4H-silicon carbide, pair made of a Mg atom occupying a Si lattice site and a missing Si atom by HSE (remark: Mg_Si–v_Si(0) can rearrange into a lower defect; Mg_Si–v_Si can rearrange into a lower defect; v_Si can rearrange into a lower defect) -> binding energy (positive if they attract) (Mg_Si(0) + v_Si(0) → Mg_Si–v_Si(0)) 1.21 eV